First-principles data

Formula, Space group, System, Theory, ω at 50% κph accumulation [1/cm], ω at 90% κph accumulation [1/cm]
alpha-plumbic oxide, -, at 600 K, r2SCAN, 52, 208
GdAl3(BO3)4 (GdAB), "R32, #155", at 300 K, r2SCAN, 114, 280
Ba6SnNb4O18, R-3m, at 600 K, r2SCAN, 48, 296
SrPb2O2Se, "P21/m, #11", at 600 K, r2SCAN, 35, 445